{"formula": "Br5 Cl1 In2 Mg2", "sg": "No. 139", "xc": "r²SCAN", "volumetric mass density [g/cm^3]": 4.130, "nearest-neighbor distance averaged over all atoms [angstrom]": 2.798, "length of lattice vector a [angstrom]": 7.514, "c [angstrom]": 10.16, "mean Cl–neighbor distance (2 nearest neighbors) [angstrom]": 2.458, "mean Br–neighbor distance (2 nearest neighbors) [angstrom]": 2.650}
{"formula": "NaTlUCl6", "sg": "P-31c", "xc": "r2SCAN+U", "EFG V_zz (Na) [×10²¹ V/m²]": 0.084, "quadrupole asymmetry parameter for sodium": 0.00, "Na quadrupolar coupling magnitude [MHz]": 0.211, "position of the highest-frequency peak in the sodium NQR spectrum [MHz]": 0.106, "EFG V_zz (Tl) [×10²¹ V/m²]": -0.74, "quadrupole asymmetry parameter for thallium": 0.00}